First-principles data

Crystal	Space group	Functional	Remark	Bulk over shear modulus	Longitudinal sound speed [km/s]	Transverse sound speed [km/s]	Mean sound speed [km/s]	Debye temperature [K]	Minimum lattice thermal conductivity [W/(m K)]
CdSnF$_6$ (cadmium tin fluoride)	No. 148	DFT-r2SCAN	-	1.08	2.86	1.84	2.02	244	0.60
HfNiSi (hafnium nickel silicide)	No. 62	DFT-r2SCAN	metallic, and in good metals electrons carry most of the heat	1.60	5.76	3.36	3.73	456	1.2
intermetallic Sr$_2$Pt$_4$AgIn$_3$	No. 115	DFT-r2SCAN	metallic, and in good metals electrons carry most of the heat	4.14	3.38	1.45	1.63	173	0.44
intermetallic ZrIrSn	No. 189	DFT-r2SCAN	metallic, and in good metals electrons carry most of the heat	2.50	4.79	2.44	2.74	304	0.75
AgP10	P-1	r2SCAN+rVV10	-	1.62	3.99	2.32	2.58	275	0.62
Sr$_5$Cr$_3$F$_{19}$ (strontium chromium fluoride)	No. 1	r2SCAN+U	-	2.41	4.44	2.29	2.57	320	0.88
Ba2MnAs2	Ibam	r2SCAN+rVV10	-	2.09	3.66	1.98	2.21	211	0.43
intermetallic BaMg$_3$In$_2$	No. 12	DFT-r2SCAN	metallic, and in good metals electrons carry most of the heat	2.15	3.69	1.98	2.21	214	0.45